With r²SCAN, we obtain for CsHS2O6F2 (C2/c) a nearest neighbours (H–O) of 1.20 Å, a nearest neighbours (S–O) of 1.43 Å, a nearest neighbours (S–F) of 1.59 Å and a nearest neighbours (Cs–O) of 3.13 Å.
Calculations on the potassium mercury tin sulfide K2HgSnS4 (C2) with r2SCAN+rVV10 yield a nearest neighbours (Sn–S) of 2.37 Å, a nearest neighbours (Hg–S) of 2.39 Å and a nearest neighbours (K–S) of 3.04 Å.